- TiF (R-3m, No. 166): r2SCAN+D3(BJ) cell volume V (hexagonal axes) 154.5 Å³, number of atoms in the cell 12
- BiInO3 (P63/mmc): DFT-PBEsol cell volume V 151.8 Å³, number of formula units Z 2, volume per atom 15.18 Å³
- In4PAsSb2 (Amm2): optPBE-vdW cell volume V 520.5 Å³, number of formula units Z 2
- rhombohedral Sb: CHGNet 0.3.0 (machine-learned potential) (remark: doubtful: it relaxed to a cell whose proportions differ from the given one's by over 8%) cell volume V (hexagonal axes, 6 atoms) 184.2 Å³, volume per atom 30.70 Å³
- SnSi<sub>4</sub>C<sub>2</sub>Ge<sub>3</sub> (Cm, No. 8): GFN1-xTB (tight binding) cell volume V (20 atoms) 354.3 Å³
- LiF (Pnma, No. 62): DFT (r2SCAN) cell volume V (Z = 8) 136.6 Å³, volume per atom 8.540 Å³
- LiLaPd (P-62m, No. 189): DFT-PBEsol cell volume V (9 atoms) 194.3 Å³, volume per atom 21.59 Å³
- HfCoP (Pnma, No. 62): DFT (r2SCAN) cell volume V (12 atoms) 160.7 Å³
- YScInAl (P4mm, No. 99): DFT (r2SCAN) cell volume V 91.28 Å³, number of formula units Z 1
- C49 ZrSi<sub>2</sub>: DFT-PBEsol cell volume V 196.0 Å³, number of atoms in the cell 12
- Ir<sub>2</sub>FeGa (Fm-3m, No. 225): DFT (r2SCAN) cell volume V 218.9 Å³, number of atoms in the cell 16, volume per atom 13.68 Å³
- BaZnSe2 (P3m1): PBEsol+D3 cell volume V (4 atoms) 123.9 Å³, volume per atom 30.98 Å³
- Ru<sub>2</sub>AgGe (Amm2, No. 38): DFT (r2SCAN) cell volume V (160 atoms) 2342 Å³, volume per atom 14.64 Å³
- GeSi9 (R3m): Tersoff (force field) cell volume V (hexagonal axes) 608.2 Å³, number of formula units Z 3
- K3CaNi2F9 (P4/mmm): PBE+U cell volume V (Z = 1) 224.4 Å³
- SnGe3Si (Imm2): DFT (r2SCAN) cell volume V 489.0 Å³, number of formula units Z 4, volume per atom 24.45 Å³
- Hf2TiO6 (Immm): DFT-PBEsol cell volume V 181.6 Å³, number of formula units Z 2
- MgPdInSn (P3m1, No. 156): r2SCAN+SOC cell volume V 91.72 Å³, number of formula units Z 1, volume per atom 22.93 Å³
- ZnNiF6 (P312): r2SCAN+rVV10 cell volume V 100.5 Å³, number of atoms in the cell 8
- scheelite-type YAsO<sub>4</sub>: DFT (r2SCAN) cell volume V 279.8 Å³, number of formula units Z 4, volume per atom 11.66 Å³
- BaSr<sub>2</sub>La (P4/mmm, No. 123): MS1 cell volume V (Z = 1) 214.5 Å³
- Y<sub>2</sub>RuAgC (P4/mmm, No. 123): hybrid DFT (HSE06) cell volume V (5 atoms) 95.93 Å³, volume per atom 19.19 Å³
- Cu<sub>2</sub>MoBr<sub>6</sub> (R-3, No. 148): rVV10 cell volume V (hexagonal axes, 27 atoms) 705.2 Å³
- Cd3SbBr3 (Pm): MACE-MPA-0 (machine-learned potential) cell volume V 276.1 Å³, number of formula units Z 1